Calculated properties

| crystal | symmetry | case | functional | remark | result |
|---|---|---|---|---|---|
| Ba1 O5 Sr2 Zr1 | Immm | p-type transport | HSE06+SOC | - | maximum power factor per unit relaxation time (PF/τ) at room temperature 27 ×10¹⁰ W/(m K² s); maximum power factor per unit relaxation time (PF/τ) at 600 K 47 ×10¹⁰ W/(m K² s); maximum power factor per unit relaxation time (PF/τ) at 900 K 56 ×10¹⁰ W/(m K² s) |
| amorphous Zr$_{0.61}$Si$_{0.29}$Y$_{0.1}$O$_x$ | - | - | r²SCAN+rVV10 | a learned potential made the glass | volumetric mass density 4.501 g/cm3; Young's modulus 110.614 GPa; average cation coordination number 5.655; mean bond length ⟨d⟩ 2.046 angstrom; formation energy per atom (E$_{form}$) -3.458 eV/atom |
| Ag5 Y1 | P4/mmm | - | DFT (PBEsol) | - | B$_0$ 97 GPa |
| cation-ordered wurtzite Zn$_3$WN$_4$ | - | - | an optimally tuned hybrid (PBE-based) | - | short-range HFX fraction α$_{SR}$ (tuned) 17.1 %; Wannier function spread (tuning orbital) 1.71 Å² |
| Ta3PdZn2 | P4/mmm | - | AM05 | - | DOS near E$_F$ (about ±0.4 eV) 0.863 states/eV per atom |
| Sc6PdGe2 | P-62m | - | r2SCAN meta-GGA | - | reflectance trough wavelength 610 nm; reflectance at the dip 40 % |
| Pd1 Sc2 Si3 | Cm | - | r2SCAN meta-GGA | - | bare intraband plasma frequency ħω_p 3.12 eV; lowest unscreened intraband plasma energy over electric-field directions 2.52 eV; lowest plasmon excitation energy 16.97 eV; solar absorptance of an opaque sample 41 %; visible light transmittance of a 10 nm film 22 %; spectral width of the hyperbolic regime 0.00 eV |
| La2 O1 Sb1 | P4/nmm | - | r²SCAN+rVV10 | - | N(E$_F$) including spin-orbit coupling 0.53 per eV per atom |
| Cu1 Ni2 Zr2 | Immm | - | r2SCAN meta-GGA | - | 400–700 nm absorption cross section per volume of a sphere in water in the small-particle limit 14 μm²/μm³; 700–1350 nm absorption cross section per volume of a sphere in water in the small-particle limit 4.6 μm²/μm³ |
| B5 C1 Na1 | P4mm | - | r2SCAN meta-GGA | - | B$_0$ 157 GPa |
| Zr3Ta5N8 | Amm2 | - | DFT (PBEsol) | - | Debye temperature from elastic constants 586.7 K |
| ZnSnBi2 | I-42d | - | HSE06 hybrid DFT | - | B$_0$ 39 GPa |